{"compound": "non-crystalline SiMgOxNy (Si:Mg = 92:8, O:N = 83:17)", "method": "r2SCAN+rVV10", "remark": "a learned potential made the glass", "mass per unit volume [g/cm3]": 2.47}